{"formula": "Ba3GeO5", "sg": "P-43m", "case": "Cs_Ba, 1 in 12", "xc": "PET-OMat-S (machine-learned potential)", "energy of substitution [eV]": 3.30}
{"formula": "tantalum niobium copper silicide (TaNb4Cu4Si4)", "sg": "I4/m", "case": "Fe_Cu, 1 in 8", "xc": "r2SCAN+rVV10", "remark": "doubtful: it includes the strain energy of another functional's geometry", "energy of substitution [eV]": 0.46}
{"formula": "wolframite-type TaScO4", "case": "Al_Sc, 1 in 4", "xc": "HSE06", "energy of substitution [eV]": 2.32}
{"formula": "Ga3In3PAs5", "sg": "Pm", "case": "Sn_In (next to 2 As and 2 P), 1 in 6", "xc": "LDA", "remark": "doubtful: it includes the strain energy of another functional's geometry", "energy of substitution [eV]": 0.96}
{"formula": "palladium silicide (Pd2Si)", "sg": "P31m", "case": "Sb_Pd (4-fold site), 1 in 18", "xc": "PBEsol", "energy of substitution [eV]": 3.67}
{"formula": "6H-SiC", "case": "Ge_C (site 3 of 3), 1 in 24", "xc": "AM05", "remark": "doubtful: it includes the strain energy of another functional's geometry", "energy of substitution [eV]": 4.61}
{"formula": "SnGeSi10", "sg": "P3m1", "case": "As_Si (site 9 of 10), 1 in 40", "xc": "LDA", "remark": "doubtful: it includes the strain energy of another functional's geometry", "energy of substitution [eV]": 0.44}
{"formula": "mercury zinc telluride (Hg5ZnTe6)", "sg": "P3m1", "case": "In_Hg (site 3 of 5), 1 in 15", "xc": "PBEsol", "remark": "doubtful", "energy of substitution [eV]": 0.07}
{"formula": "Pt-Ni-Cu-Al compound Pt3Ni2CuAl9", "sg": "P3m1", "case": "Au_Pt (site 1 of 3), 1 in 9", "xc": "MACE-MPA-0 (machine-learned potential)", "energy of substitution [eV]": 1.56}
{"formula": "Sc-Zr-Al compound Sc9ZrAl2", "sg": "P4/mmm", "case": "Sn_Al, 1 in 4", "xc": "PET-OMat-S (machine-learned potential)", "energy of substitution [eV]": -0.87}
{"formula": "Ga4PAs3", "sg": "Pm", "case": "Ge substituting for As (site 5 of 6), 1 in 12", "xc": "MACE-MPA-0 (machine-learned potential)", "energy of substitution [eV]": 0.90}
{"formula": "1T-PtS2", "sg": "P-3m1", "case": "Ga substituting for Pt, 1 in 9", "xc": "rVV10", "energy of substitution [eV]": -0.09}